Calculations on Rb2SeCl4IBr in I4mm (+2.4% biaxial strain in the (110) plane, other dimensions held) with r2SCAN (remark: without LO-TO splitting) yield a highest optical phonon frequency at Γ of 261 1/cm.